Br5CsLiNp (space group P-1) | r2SCAN+rVV10 shifted to the HSE06 gap | threshold energy for direct absorption of 1 per micrometer: 3.80 eV | calculated onset energy in excess of the band gap Eg: 0.28 eV | threshold energy for direct absorption of 10 per micrometer: 5.01 eV | direct-transition absorption coefficient α(589 nm): 0.00 per μm | limiting efficiency of a 0.5-micrometre-thick solar cell based on the direct absorption spectrum: 0.3 %
BaNiF5 (space group P212121) | r2SCAN+U shifted to the HSE06 gap | threshold energy for direct absorption of 1 per micrometer: 3.27 eV | calculated onset energy in excess of the band gap Eg: 0.08 eV | threshold energy for direct absorption of 10 per micrometer: 3.40 eV | direct-transition absorption coefficient α(589 nm): 0.00 per μm | limiting efficiency of a 0.5-micrometre-thick solar cell based on the direct absorption spectrum: 2.4 %
MnSO3·3H2O (space group P212121) | r2SCAN+U+rVV10 shifted to the HSE06 gap | threshold energy for direct absorption of 1 per micrometer: 6.25 eV | calculated onset energy in excess of the band gap Eg: 0.19 eV | threshold energy for direct absorption of 10 per micrometer: 6.83 eV | direct-transition absorption coefficient α(589 nm): 0.00 per μm | limiting efficiency of a 0.5-micrometre-thick solar cell based on the direct absorption spectrum: 0.0 %
Eu(SCN)2 (europium(II) thiocyanate) (space group C2/c) | r2SCAN shifted to the HSE06 gap | threshold energy for direct absorption of 1 per micrometer: 2.95 eV | calculated onset energy in excess of the band gap Eg: 0.04 eV | threshold energy for direct absorption of 10 per micrometer: 3.03 eV | direct-transition absorption coefficient α(589 nm): 0.00 per μm | limiting efficiency of a 0.5-micrometre-thick solar cell based on the direct absorption spectrum: 5.2 %
CuO16W4Zn3 (space group P2) | r2SCAN shifted to the HSE06 gap | threshold energy for direct absorption of 1 per micrometer: 3.33 eV | calculated onset energy in excess of the band gap Eg: 0.20 eV | threshold energy for direct absorption of 10 per micrometer: 5.36 eV | direct-transition absorption coefficient α(589 nm): 0.00 per μm | limiting efficiency of a 0.5-micrometre-thick solar cell based on the direct absorption spectrum: 1.2 %
ErFNaO4P (space group C2/m) | r2SCAN shifted to the HSE06 gap (remark: 4f levels left out) | threshold energy for direct absorption of 1 per micrometer: 8.44 eV | calculated onset energy in excess of the band gap Eg: 0.89 eV | threshold energy for direct absorption of 10 per micrometer: 8.66 eV | direct-transition absorption coefficient α(589 nm): 0.00 per μm | limiting efficiency of a 0.5-micrometre-thick solar cell based on the direct absorption spectrum: 0.0 %
I4K2RbTl (space group P2/m) | r2SCAN+rVV10 shifted to the HSE06 gap | threshold energy for direct absorption of 1 per micrometer: 4.33 eV | calculated onset energy in excess of the band gap Eg: 0.07 eV | threshold energy for direct absorption of 10 per micrometer: 4.76 eV | direct-transition absorption coefficient α(589 nm): 0.00 per μm | limiting efficiency of a 0.5-micrometre-thick solar cell based on the direct absorption spectrum: 0.0 %
Br6NiSn (space group P-31c) | r2SCAN+U+rVV10 shifted to the HSE06 gap | threshold energy for direct absorption of 1 per micrometer: 3.14 eV | calculated onset energy in excess of the band gap Eg: 0.17 eV | threshold energy for direct absorption of 10 per micrometer: 3.31 eV | direct-transition absorption coefficient α(589 nm): 0.00 per μm | limiting efficiency of a 0.5-micrometre-thick solar cell based on the direct absorption spectrum: 3.3 %